[r²SCAN] Hf6FeZn2 (P-62m) (remark: metallic, and in good metals electrons carry most of the heat): θ_D = 238 K, minimum lattice thermal conductivity κ_min = 0.59 W m⁻¹ K⁻¹